We ran r2SCAN+rVV10 on Si₀.₃₇₈C₀.₆₂₂:H glass (18 at.% H, 2.512 g/cm3) (remark: a learned potential made the glass) and found that its harmonic heat capacity (500 K) is 1.15 J/(g K) and its harmonic heat capacity (600 K) is 1.26 J/(g K). When Hf₂₄.₇Al₁₂.₂O₅₄.₃N₈.₈ glass is calculated with r2SCAN+rVV10 (remark: a learned potential made the glass), the harmonic heat capacity (100 K) is 0.123 J/(g K), the harmonic heat capacity (150 K) is 0.188 J/(g K), the harmonic heat capacity (200 K) is 0.241 J/(g K), the harmonic heat capacity (250 K) is 0.283 J/(g K), the harmonic heat capacity (300 K) is 0.315 J/(g K) and the harmonic heat capacity (400 K) is 0.357 J/(g K). We ran r2SCAN+rVV10 on Si₂₃.₇Al₁₃.₉O₅₀.₅N₁₁.₉ glass (remark: a learned potential made the glass) and found that its harmonic heat capacity (100 K) is 0.235 J/(g K), its harmonic heat capacity (150 K) is 0.394 J/(g K), its harmonic heat capacity (200 K) is 0.531 J/(g K), its harmonic heat capacity (250 K) is 0.648 J/(g K), its harmonic heat capacity (300 K) is 0.744 J/(g K) and its harmonic heat capacity (400 K) is 0.888 J/(g K). When Hf₁₉.₈Y₁₇.₅O₅₆.₄N₆.₃ glass is calculated with r2SCAN+rVV10 (remark: a learned potential made the glass), the harmonic heat capacity (100 K) is 0.139 J/(g K), the harmonic heat capacity (150 K) is 0.206 J/(g K), the harmonic heat capacity (200 K) is 0.257 J/(g K), the harmonic heat capacity (250 K) is 0.294 J/(g K), the harmonic heat capacity (300 K) is 0.320 J/(g K) and the harmonic heat capacity (400 K) is 0.353 J/(g K). When amorphous Ag11Se60S29 is calculated with r2SCAN+rVV10 (remark: a learned potential made the glass), the harmonic heat capacity (500 K) is 0.355 J/(g K) and the harmonic heat capacity (600 K) is 0.357 J/(g K). When Al-Ba-O glass (cation ratio Al:Ba = 53:47) is calculated with r2SCAN+rVV10 (remark: a learned potential made the glass), the harmonic heat capacity (500 K) is 0.503 J/(g K) and the harmonic heat capacity (600 K) is 0.522 J/(g K). When (In₀.₅₇Ga₀.₃₃Al₀.₁)₂O₃ glass is calculated with r2SCAN+rVV10 (remark: a learned potential made the glass), the harmonic heat capacity (100 K) is 0.179 J/(g K), the harmonic heat capacity (150 K) is 0.262 J/(g K), the harmonic heat capacity (200 K) is 0.328 J/(g K), the harmonic heat capacity (250 K) is 0.377 J/(g K), the harmonic heat capacity (300 K) is 0.413 J/(g K) and the harmonic heat capacity (400 K) is 0.459 J/(g K). When Bi-doped GeO₂ glass (21 cation % Bi) is calculated with r2SCAN+rVV10 (remark: a learned potential made the glass), the harmonic heat capacity (100 K) is 0.186 J/(g K), the harmonic heat capacity (150 K) is 0.260 J/(g K), the harmonic heat capacity (200 K) is 0.317 J/(g K), the harmonic heat capacity (250 K) is 0.362 J/(g K), the harmonic heat capacity (300 K) is 0.397 J/(g K) and the harmonic heat capacity (400 K) is 0.446 J/(g K). We ran r2SCAN+rVV10 on amorphous Sb53Te26Se21 (remark: a learned potential made the glass) and found that its harmonic heat capacity (500 K) is 0.216 J/(g K) and its harmonic heat capacity (600 K) is 0.217 J/(g K). When amorphous B68Y17Si15 oxide is calculated with r2SCAN+rVV10 (remark: a learned potential made the glass), the harmonic heat capacity (500 K) is 0.927 J/(g K) and the harmonic heat capacity (600 K) is 0.996 J/(g K). We ran r2SCAN+rVV10 on amorphous Sn47Ga22In22W9 oxide (remark: a learned potential made the glass) and found that its harmonic heat capacity (100 K) is 0.161 J/(g K), its harmonic heat capacity (150 K) is 0.238 J/(g K), its harmonic heat capacity (200 K) is 0.298 J/(g K), its harmonic heat capacity (250 K) is 0.344 J/(g K), its harmonic heat capacity (300 K) is 0.377 J/(g K) and its harmonic heat capacity (400 K) is 0.421 J/(g K). When Si₀.₆₂₃B₀.₃₇₇:H glass (23 at.% H, 2.258 g/cm3) is calculated with r2SCAN+rVV10 (remark: a learned potential made the glass), the harmonic heat capacity (100 K) is 0.291 J/(g K), the harmonic heat capacity (150 K) is 0.469 J/(g K), the harmonic heat capacity (200 K) is 0.627 J/(g K), the harmonic heat capacity (250 K) is 0.761 J/(g K), the harmonic heat capacity (300 K) is 0.870 J/(g K) and the harmonic heat capacity (400 K) is 1.03 J/(g K). We ran r2SCAN+rVV10 on amorphous Y3Al5O12 (remark: a learned potential made the glass) and found that its harmonic heat capacity (100 K) is 0.209 J/(g K), its harmonic heat capacity (150 K) is 0.337 J/(g K), its harmonic heat capacity (200 K) is 0.443 J/(g K), its harmonic heat capacity (250 K) is 0.526 J/(g K), its harmonic heat capacity (300 K) is 0.589 J/(g K) and its harmonic heat capacity (400 K) is 0.674 J/(g K). We ran r2SCAN+rVV10 on silicon-antimony-tellurium-selenium glass (13 at.% Si, 20 at.% Sb, 35 at.% Te and 32 at.% Se) (remark: a learned potential made the glass) and found that its harmonic heat capacity (100 K) is 0.185 J/(g K), its harmonic heat capacity (150 K) is 0.213 J/(g K), its harmonic heat capacity (200 K) is 0.227 J/(g K), its harmonic heat capacity (250 K) is 0.235 J/(g K), its harmonic heat capacity (300 K) is 0.241 J/(g K) and its harmonic heat capacity (400 K) is 0.246 J/(g K). We ran r2SCAN+rVV10 on amorphous Si26Ge5Se56S13 (remark: a learned potential made the glass) and found that its harmonic heat capacity (100 K) is 0.233 J/(g K), its harmonic heat capacity (150 K) is 0.292 J/(g K), its harmonic heat capacity (200 K) is 0.331 J/(g K), its harmonic heat capacity (250 K) is 0.356 J/(g K), its harmonic heat capacity (300 K) is 0.372 J/(g K) and its harmonic heat capacity (400 K) is 0.391 J/(g K). When arsenic-tellurium-selenium glass (25 at.% As, 57 at.% Te and 18 at.% Se) is calculated with r2SCAN+rVV10 (remark: a learned potential made the glass), the harmonic heat capacity (100 K) is 0.187 J/(g K), the harmonic heat capacity (150 K) is 0.211 J/(g K), the harmonic heat capacity (200 K) is 0.221 J/(g K), the harmonic heat capacity (250 K) is 0.226 J/(g K), the harmonic heat capacity (300 K) is 0.229 J/(g K) and the harmonic heat capacity (400 K) is 0.232 J/(g K). When amorphous Si50K29P21 oxide is calculated with r2SCAN+rVV10 (remark: a learned potential made the glass), the harmonic heat capacity (500 K) is 0.917 J/(g K) and the harmonic heat capacity (600 K) is 0.970 J/(g K). When Zn-Sn-Ga-Al-O glass (cation ratio Zn:Sn:Ga:Al = 55:21:13:11) is calculated with r2SCAN+rVV10 (remark: a learned potential made the glass), the harmonic heat capacity (100 K) is 0.207 J/(g K), the harmonic heat capacity (150 K) is 0.302 J/(g K), the harmonic heat capacity (200 K) is 0.375 J/(g K), the harmonic heat capacity (250 K) is 0.430 J/(g K), the harmonic heat capacity (300 K) is 0.471 J/(g K) and the harmonic heat capacity (400 K) is 0.522 J/(g K). When amorphous Zr51Si49 oxide is calculated with r2SCAN+rVV10 (remark: a learned potential made the glass), the harmonic heat capacity (100 K) is 0.209 J/(g K), the harmonic heat capacity (150 K) is 0.325 J/(g K), the harmonic heat capacity (200 K) is 0.417 J/(g K), the harmonic heat capacity (250 K) is 0.490 J/(g K), the harmonic heat capacity (300 K) is 0.548 J/(g K) and the harmonic heat capacity (400 K) is 0.629 J/(g K). When germanium-arsenic-tellurium glass (15 at.% Ge, 22 at.% As and 63 at.% Te) is calculated with r2SCAN+rVV10 (remark: a learned potential made the glass), the harmonic heat capacity (500 K) is 0.229 J/(g K) and the harmonic heat capacity (600 K) is 0.230 J/(g K). We ran r2SCAN+rVV10 on Si₃₆.₂Ca₅.₄O₁₉.₉N₃₈.₆ glass (remark: a learned potential made the glass) and found that its harmonic heat capacity (100 K) is 0.204 J/(g K), its harmonic heat capacity (150 K) is 0.354 J/(g K), its harmonic heat capacity (200 K) is 0.487 J/(g K), its harmonic heat capacity (250 K) is 0.602 J/(g K), its harmonic heat capacity (300 K) is 0.698 J/(g K) and its harmonic heat capacity (400 K) is 0.842 J/(g K). When Ga-Zn-O glass (cation ratio Ga:Zn = 63:37) is calculated with r2SCAN+rVV10 (remark: a learned potential made the glass), the harmonic heat capacity (500 K) is 0.578 J/(g K) and the harmonic heat capacity (600 K) is 0.598 J/(g K). When In-W-Sn-Zn-O glass (cation ratio In:W:Sn:Zn = 49:19:18:14) is calculated with r2SCAN+rVV10 (remark: a learned potential made the glass), the harmonic heat capacity (500 K) is 0.416 J/(g K) and the harmonic heat capacity (600 K) is 0.429 J/(g K). We ran r2SCAN+rVV10 on Ti-La-Al-O glass (cation ratio Ti:La:Al = 52:36:12) (remark: a learned potential made the glass) and found that its harmonic heat capacity (100 K) is 0.200 J/(g K), its harmonic heat capacity (150 K) is 0.304 J/(g K), its harmonic heat capacity (200 K) is 0.384 J/(g K), its harmonic heat capacity (250 K) is 0.444 J/(g K), its harmonic heat capacity (300 K) is 0.488 J/(g K) and its harmonic heat capacity (400 K) is 0.544 J/(g K).